Simulation summary

Rh9MoV2 (#160) by DFT (r2SCAN) -> total spin moment 0.00 μB/formula unit